{"formula": "HgMnSe2", "sg": "R-3m, No. 166", "xc": "r²SCAN+rVV10", "magnetic moment per atom [Bohr magnetons per atom]": 0.75}
{"formula": "CaCoNiGe2", "sg": "I-4m2, No. 119", "case": "under biaxial strain of -2% in the (001) plane", "xc": "DFT (PBEsol)", "magnetic moment per atom [Bohr magnetons per atom]": 0.08}
{"formula": "Ga2SnO4", "sg": "P-62c, No. 190", "xc": "hybrid DFT (HSE06)", "magnetic moment per atom [Bohr magnetons per atom]": 0.00}
{"formula": "LaGdCo6B4", "sg": "P6/mmm, No. 191", "xc": "PBEsol+SOC", "magnetic moment per atom [Bohr magnetons per atom]": 0.58}
{"formula": "SiB2P4", "sg": "I-4, No. 82", "xc": "r²SCAN+rVV10", "magnetic moment per atom [Bohr magnetons per atom]": 0.00}
{"formula": "Ca2NiN2", "sg": "I4/mmm, No. 139", "xc": "mBJ", "magnetic moment per atom [Bohr magnetons per atom]": 0.00}
{"formula": "YCuMnTe3", "sg": "Cmcm, No. 63", "case": "ultrathin sheet, 2-layer-thick film", "xc": "hybrid DFT (HSE06)", "magnetic moment per atom [Bohr magnetons per atom]": 0.83}
{"formula": "LaCrSe3", "sg": "Pnma, No. 62", "xc": "r²SCAN+rVV10", "magnetic moment per atom [Bohr magnetons per atom]": 0.00}
{"formula": "CsAl2SbTe2", "sg": "P42/mmc, No. 131", "xc": "HSE06+D3", "magnetic moment per atom [Bohr magnetons per atom]": 0.00}
{"formula": "6H-GaP", "sg": "P63mc", "xc": "r²SCANh", "magnetic moment per atom [Bohr magnetons per atom]": 0.00}
{"formula": "FrMn2O4", "sg": "P-1, No. 2", "xc": "r²SCAN+U", "magnetic moment per atom [Bohr magnetons per atom]": 0.00}
{"formula": "Si4BC4P", "sg": "R3m", "xc": "DFT (r2SCAN)", "magnetic moment per atom [Bohr magnetons per atom]": 0.00}
{"formula": "ScIrCoGe", "sg": "F-43m, No. 216", "xc": "SCAN+rVV10", "magnetic moment per atom [Bohr magnetons per atom]": 0.26}
{"formula": "YBCO (Ba2YCu3O7)", "xc": "DFT (r2SCAN)", "magnetic moment per atom [Bohr magnetons per atom]": 0.00}
{"formula": "BeMn4Se2Te3", "sg": "Cm, No. 8", "xc": "hybrid DFT (HSE06)", "remark": "not the ground state", "magnetic moment per atom [Bohr magnetons per atom]": 2.00}
{"formula": "Na2SO4 (sodium sulphate)", "sg": "Pnma, No. 62", "xc": "DFT (r2SCAN)", "magnetic moment per atom [Bohr magnetons per atom]": 0.00}
{"formula": "ZrNb2MoAs4", "sg": "Pm, No. 6", "xc": "DFT (r2SCAN)", "magnetic moment per atom [Bohr magnetons per atom]": 0.00}
{"formula": "ferroelectric LiNbO3", "sg": "R3c", "xc": "hybrid DFT (HSE06)", "magnetic moment per atom [Bohr magnetons per atom]": 0.00}
{"formula": "FePO4 (ferric phosphate)", "sg": "I41/a, No. 88", "case": "at 6 GPa", "xc": "DFT (PBEsol)", "magnetic moment per atom [Bohr magnetons per atom]": 0.83}
{"formula": "Mg2NiSn", "sg": "P63/mmc", "xc": "DFT (r2SCAN)", "magnetic moment per atom [Bohr magnetons per atom]": 0.00}
{"formula": "fresnoite (Ba2TiSi2O8)", "xc": "hybrid DFT (HSE06)", "magnetic moment per atom [Bohr magnetons per atom]": 0.00}
{"formula": "NiRhF6", "sg": "R-3, No. 148", "xc": "DFT (LDA)", "magnetic moment per atom [Bohr magnetons per atom]": 0.15}
{"formula": "Ba6Re2N6O", "sg": "R-3, No. 148", "case": "under biaxial strain of +1.6% in the (0001) plane", "xc": "hybrid DFT (HSE06)", "magnetic moment per atom [Bohr magnetons per atom]": 0.00}
{"formula": "ScTi4N5", "sg": "Immm, No. 71", "xc": "DFT (r2SCAN)", "magnetic moment per atom [Bohr magnetons per atom]": 0.00}
{"formula": "Sr7Mg16NiO24", "sg": "P1, No. 1", "xc": "PBE0", "remark": "the magnetic order is undecided", "magnetic moment per atom [Bohr magnetons per atom]": 0.04}
{"formula": "Sc3Ti4N8", "sg": "C2/m, No. 12", "xc": "DFT (r2SCAN)", "magnetic moment per atom [Bohr magnetons per atom]": 0.00}
{"formula": "alpha-trimanganese tetraoxide", "xc": "r²SCAN+U", "magnetic moment per atom [Bohr magnetons per atom]": 0.00, "observed": "saturation moment per atom 0.267 μB (in a field of 10 kOe)"}
{"formula": "NaTmO2", "sg": "R-3m", "xc": "DFT (r2SCAN)", "remark": "4f moments left out", "magnetic moment per atom [Bohr magnetons per atom]": 0.00}
{"formula": "GdSc3(BO3)4", "sg": "R32", "xc": "DFT (r2SCAN)", "magnetic moment per atom [Bohr magnetons per atom]": 0.35}
{"formula": "Ba8Ga2Sn", "sg": "C2/m, No. 12", "xc": "DFT (r2SCAN)", "magnetic moment per atom [Bohr magnetons per atom]": 0.18}
{"formula": "HfVS3Te", "sg": "P3m1, No. 156", "xc": "DFT (r2SCAN)", "magnetic moment per atom [Bohr magnetons per atom]": 0.21}
{"formula": "orthorhombic Bi2Se3", "sg": "Pnma", "xc": "optB88-vdW", "magnetic moment per atom [Bohr magnetons per atom]": 0.00}